Within HSE06 hybrid DFT, Ba3Sr3Bi2SbCl3 [Cm] is found to have a unit-cell volume of 932.0 Å³, a number of formula units Z of 2 and a volume per atom of 38.83 Å³. Sr2HfZrO6 [P4/mmm] was studied in SevenNet-l3i5 (machine-learned potential), where its cell volume equals 144.9 Å³, its number of formula units Z equals 1 and its volume per atom equals 14.49 Å³. Within DFT (PBEsol), AuSnSb [P4222] is found to have a unit-cell volume of 303.6 Å³ and a number of atoms in the cell of 12. NbON [Pmmn] was studied in r2SCAN+rVV10, where its unit cell volume (6 atoms) equals 71.16 Å³ and its volume per atom equals 11.86 Å³. Within DFT-LDA, Cu2Zn3Ga3 [R32] is found to have a volume of the conventional unit cell (hexagonal axes, 24 atoms) of 327.2 Å³ and a volume per atom of 13.63 Å³. SrPdF6 [R-3m] was studied in r2SCAN+rVV10, where its volume of the conventional unit cell (hexagonal axes, Z = 3) equals 307.6 Å³ and its volume per atom equals 12.82 Å³. Within r2SCAN+D3(BJ)-ATM, L11 PdAg is found to have a unit cell volume (hexagonal axes, Z = 3) of 94.67 Å³ and a volume per atom of 15.78 Å³. rocksalt AlN was studied in DFT (PBEsol), where its conventional cell volume equals 66.38 Å³ and its number of atoms in the cell equals 8. Within r2SCAN meta-GGA, Ni4Cu2Be3Si3 [P21] is found to have a conventional cell volume of 247.2 Å³ and a number of formula units Z of 2. CuAgAl2S3Te [Pm] was studied in PET-OMat-S (machine-learned potential), where its volume of the conventional unit cell (16 atoms) equals 363.8 Å³. CaMn3V4O12 [Im-3] was studied in r2SCAN meta-GGA, where its unit cell volume (40 atoms) equals 400.8 Å³. Within HISS, ZnWO4 [I41/a] is found to have a unit cell volume (Z = 4) of 268.9 Å³. Ag3Ir2Co5 [P3m1] was studied in DFT (PBEsol), where its volume of the unit cell equals 131.4 Å³, its number of atoms in the cell equals 10 and its volume per atom equals 13.14 Å³. MoAg [Pm-3m] was studied in r2SCAN meta-GGA, where its volume of the conventional unit cell equals 32.84 Å³ and its number of atoms in the cell equals 2. Ba(SCN)Cl [P21/m] was studied in r2SCAN meta-GGA, where its unit cell volume equals 235.6 Å³, its number of atoms in the cell equals 10 and its volume per atom equals 23.56 Å³. Sr2Pd6B [Fm-3m] was studied in DFT (PBEsol), where its unit cell volume (36 atoms) equals 594.7 Å³. LiLuS2 [R-3m] was studied in r2SCAN meta-GGA, where its cell volume (hexagonal axes) equals 232.8 Å³ and its number of formula units Z equals 3. NbV3Mo2Si2 [Pmm2] was studied in PET-OMat-S (machine-learned potential), where its unit cell volume equals 114.3 Å³, its number of atoms in the cell equals 8 and its volume per atom equals 14.28 Å³. AgPd(IO3)3 [P-1] was studied in rVV10, where its unit cell volume (28 atoms) equals 442.7 Å³. ZrCl4 [C2/m] was studied in r2SCAN+rVV10, where its volume of the conventional unit cell (Z = 4) equals 537.0 Å³. Within PET-MAD-S 1.6 (machine-learned potential), BaSr3SiGe3 [Pmm2] is found to have a unit cell volume of 237.1 Å³ and a number of formula units Z of 1. HfTiAs2 [P-6m2] was studied in r2SCAN meta-GGA, where its unit cell volume equals 148.2 Å³ and its number of formula units Z equals 2. HRhTe2 [Pmn21] was studied in HSE06+D3(BJ), where its unit cell volume equals 160.7 Å³ and its number of formula units Z equals 2. Within r2SCAN meta-GGA, ordered Hf0.75Ti0.25 [R3m] is found to have a unit cell volume (hexagonal axes, 12 atoms) of 255.1 Å³. Within r2SCAN meta-GGA, TcO3 [P4/nmm] is found to have a unit-cell volume of 104.6 Å³ and a number of formula units Z of 2. Within r2SCAN meta-GGA, W29Si40Bi8As2 [P4/mmm] is found to have a conventional cell volume (Z = 1) of 1251 Å³ and a volume per atom of 15.84 Å³. Within r2SCANh, ScAlCO [P63mc] is found to have a conventional cell volume (8 atoms) of 92.32 Å³. Li4Cd2SiGeO8 [C2] was studied in DFT (PBE), where its conventional cell volume (32 atoms) equals 399.1 Å³. Within r2SCAN meta-GGA, KRb2TlCl6 [R-3] is found to have a cell volume (hexagonal axes) of 984.2 Å³ and a number of atoms in the cell of 30. Zr6Cr3CuIr2 [Cmmm] was studied in HSE06 hybrid DFT (remark: doubtful), where its unit-cell volume (Z = 2) equals 435.4 Å³. Within SevenNet-l3i5 (machine-learned potential), CdCSe3 [R-3c] (remark: doubtful: it relaxed to a cell whose proportions differ from the given one's by over 8%) is found to have a cell volume V (hexagonal axes, 30 atoms) of 744.3 Å³ and a volume per atom of 24.81 Å³. HfZr3Co4Fe4In4 [P-43m] was studied in r2SCAN meta-GGA, where its unit cell volume equals 239.0 Å³ and its number of formula units Z equals 1.